First-principles data

CdI2-type germanium diiodide by r2SCAN+rVV10 → EFG tensor eigenvalue Vzz for Ge 0.43 ×10²¹ V/m², quadrupole asymmetry parameter for germanium 0.00, absolute value of the nuclear quadrupole coupling constant of germanium 2.03 MHz, highest-frequency Ge NQR line 0.339 MHz, EFG tensor eigenvalue Vzz for I 1.05 ×10²¹ V/m², quadrupole asymmetry parameter for iodine 0.00
BaAu2SnGe in #129 by DFT-r2SCAN → EFG tensor eigenvalue Vzz for Ba 0.81 ×10²¹ V/m², quadrupole asymmetry parameter for barium 0.00, absolute value of the nuclear quadrupole coupling constant of barium 4.64 MHz, highest-frequency Ba NQR line 2.32 MHz, EFG tensor eigenvalue Vzz for Sn 4.56 ×10²¹ V/m², quadrupole asymmetry parameter for tin 0.00
TiFeC in P-62m by DFT-r2SCAN → EFG tensor eigenvalue Vzz for Ti 0.68 ×10²¹ V/m², quadrupole asymmetry parameter for titanium 0.86, absolute value of the nuclear quadrupole coupling constant of titanium 4.08 MHz, highest-frequency Ti NQR line 0.804 MHz, EFG tensor eigenvalue Vzz for Fe -1.41 ×10²¹ V/m², quadrupole asymmetry parameter for iron 0.53
ScMnRh6 in #123 by DFT-r2SCAN → EFG tensor eigenvalue Vzz for Sc -0.06 ×10²¹ V/m², quadrupole asymmetry parameter for scandium 0.00, absolute value of the nuclear quadrupole coupling constant of scandium 0.319 MHz, highest-frequency Sc NQR line 0.068 MHz, EFG tensor eigenvalue Vzz for Mn 0.30 ×10²¹ V/m², quadrupole asymmetry parameter for manganese 0.00
Ni3AuN in #221 by DFT-r2SCAN → EFG tensor eigenvalue Vzz for Ni 6.90 ×10²¹ V/m², quadrupole asymmetry parameter for nickel 0.00, absolute value of the nuclear quadrupole coupling constant of nickel 27.0 MHz, highest-frequency Ni NQR line 13.5 MHz, EFG tensor eigenvalue Vzz for Au 0.00 ×10²¹ V/m², EFG tensor eigenvalue Vzz for N 0.00 ×10²¹ V/m²
Rb3Ta2NCl10 in #139 by r2SCAN+rVV10 → EFG tensor eigenvalue Vzz for Ta -31.8 ×10²¹ V/m², quadrupole asymmetry parameter for tantalum 0.00, absolute value of the nuclear quadrupole coupling constant of tantalum 2440 MHz, highest-frequency Ta NQR line 523 MHz, EFG tensor eigenvalue Vzz for N -4.30 ×10²¹ V/m², quadrupole asymmetry parameter for nitrogen 0.00
MnTeSe in F-43m by DFT-r2SCAN → EFG tensor eigenvalue Vzz for Se -4.19 ×10²¹ V/m², quadrupole asymmetry parameter for selenium 0.11
Sc2AgC in #166 by DFT-r2SCAN → EFG tensor eigenvalue Vzz for C 0.59 ×10²¹ V/m², quadrupole asymmetry parameter for carbon 0.00
C2H4CdCl2N4 in #14 by r2SCAN+rVV10 → EFG tensor eigenvalue Vzz for Cd 3.45 ×10²¹ V/m², quadrupole asymmetry parameter for cadmium 0.64
LaY2Ni6 in #191 by DFT-r2SCAN → EFG tensor eigenvalue Vzz for Ni -2.07 ×10²¹ V/m², quadrupole asymmetry parameter for nickel 0.88, absolute value of the nuclear quadrupole coupling constant of nickel 8.10 MHz, highest-frequency Ni NQR line 4.55 MHz
Mg8PdAg2 in #12 by DFT-r2SCAN → EFG tensor eigenvalue Vzz for Pd 1.70 ×10²¹ V/m², quadrupole asymmetry parameter for palladium 0.93, absolute value of the nuclear quadrupole coupling constant of palladium 27.1 MHz, highest-frequency Pd NQR line 7.25 MHz, EFG tensor eigenvalue Vzz for Ag 3.02 ×10²¹ V/m², quadrupole asymmetry parameter for silver 0.40
Rb3NbPo4 in I-43m by r2SCAN+rVV10 → EFG tensor eigenvalue Vzz for Rb -4.55 ×10²¹ V/m², quadrupole asymmetry parameter for rubidium 0.00, absolute value of the nuclear quadrupole coupling constant of rubidium 14.7 MHz, highest-frequency Rb NQR line 7.34 MHz, EFG tensor eigenvalue Vzz for Nb 0.00 ×10²¹ V/m², EFG tensor eigenvalue Vzz for Po 11.2 ×10²¹ V/m²
ScPoAt in #59 by r2SCAN+rVV10 → EFG tensor eigenvalue Vzz for At -41.7 ×10²¹ V/m², quadrupole asymmetry parameter for astatine 0.01
KTl2BiCl6 in R3 by r2SCAN+rVV10 → EFG tensor eigenvalue Vzz for K 1.39 ×10²¹ V/m², quadrupole asymmetry parameter for potassium 0.00, absolute value of the nuclear quadrupole coupling constant of potassium 2.03 MHz, highest-frequency K NQR line 1.01 MHz, EFG tensor eigenvalue Vzz for Bi 0.92 ×10²¹ V/m², quadrupole asymmetry parameter for bismuth 0.00
LaCuO3 in Pnma by DFT-r2SCAN → EFG tensor eigenvalue Vzz for La -6.95 ×10²¹ V/m², quadrupole asymmetry parameter for lanthanum 0.72, absolute value of the nuclear quadrupole coupling constant of lanthanum 34.6 MHz, highest-frequency La NQR line 7.01 MHz, EFG tensor eigenvalue Vzz for Cu -0.26 ×10²¹ V/m², quadrupole asymmetry parameter for copper 0.68
KPdBrF2 in #63 by DFT-r2SCAN → EFG tensor eigenvalue Vzz for K -1.80 ×10²¹ V/m², quadrupole asymmetry parameter for potassium 0.02, absolute value of the nuclear quadrupole coupling constant of potassium 2.62 MHz, highest-frequency K NQR line 1.31 MHz, EFG tensor eigenvalue Vzz for Br -38.9 ×10²¹ V/m², quadrupole asymmetry parameter for bromine 0.10
RbLa2AgS4 in Cmcm by r2SCAN+rVV10 → EFG tensor eigenvalue Vzz for Rb 1.09 ×10²¹ V/m², quadrupole asymmetry parameter for rubidium 0.36, absolute value of the nuclear quadrupole coupling constant of rubidium 3.53 MHz, highest-frequency Rb NQR line 1.80 MHz, EFG tensor eigenvalue Vzz for Ag -3.18 ×10²¹ V/m², quadrupole asymmetry parameter for silver 0.52
LaCdSbO in #129 by DFT-r2SCAN → EFG tensor eigenvalue Vzz for La 14.7 ×10²¹ V/m², quadrupole asymmetry parameter for lanthanum 0.00, absolute value of the nuclear quadrupole coupling constant of lanthanum 73.2 MHz, highest-frequency La NQR line 15.7 MHz, EFG tensor eigenvalue Vzz for Cd -2.40 ×10²¹ V/m², quadrupole asymmetry parameter for cadmium 0.00
Sc3ZnAl3Si2 in #189 by DFT-r2SCAN → EFG tensor eigenvalue Vzz for Sc 1.11 ×10²¹ V/m², quadrupole asymmetry parameter for scandium 0.09, absolute value of the nuclear quadrupole coupling constant of scandium 5.88 MHz, highest-frequency Sc NQR line 1.26 MHz, EFG tensor eigenvalue Vzz for Zn -1.99 ×10²¹ V/m², quadrupole asymmetry parameter for zinc 0.00
TlCoNbSe3 in #11 by DFT-r2SCAN → EFG tensor eigenvalue Vzz for Nb -5.72 ×10²¹ V/m², quadrupole asymmetry parameter for niobium 0.30, absolute value of the nuclear quadrupole coupling constant of niobium 44.3 MHz, highest-frequency Nb NQR line 7.33 MHz
NaAgPbCl4 in #74 by r2SCAN+rVV10 → EFG tensor eigenvalue Vzz for Pb -7.21 ×10²¹ V/m², quadrupole asymmetry parameter for lead 0.84
Nb6NiRu5 in #12 by DFT-r2SCAN → EFG tensor eigenvalue Vzz for Ni -2.01 ×10²¹ V/m², quadrupole asymmetry parameter for nickel 0.39, absolute value of the nuclear quadrupole coupling constant of nickel 7.89 MHz, highest-frequency Ni NQR line 4.05 MHz
LaNiPtZn in #160 by DFT-r2SCAN → EFG tensor eigenvalue Vzz for La -10.9 ×10²¹ V/m², quadrupole asymmetry parameter for lanthanum 0.00, absolute value of the nuclear quadrupole coupling constant of lanthanum 54.3 MHz, highest-frequency La NQR line 11.6 MHz, EFG tensor eigenvalue Vzz for Ni 3.51 ×10²¹ V/m², quadrupole asymmetry parameter for nickel 0.00
Cd3Te2Se in #9 by r2SCAN+rVV10 → EFG tensor eigenvalue Vzz for Se 1.61 ×10²¹ V/m², quadrupole asymmetry parameter for selenium 0.30